| Compound | Symmetry | Method | Result |
|---|---|---|---|
| CsLiPb2Cl6 | P1 | r2SCAN+rVV10 | effective electron mass at 9° to the [11−1] direction 0.49 m₀; effective electron mass at 12° to the [1−11] direction 1.3 m₀; effective electron mass at 16° to the [1−1−1] direction 5.1 m₀ |
| barium copper fluoride (BaCu3F9) | Amm2, No. 38 | r²SCAN | effective mass of electrons along the crystallographic a axis 2.6 m₀; electron m* (∥ b) 9.2 m₀; electron m* (∥ c) 13 m₀ |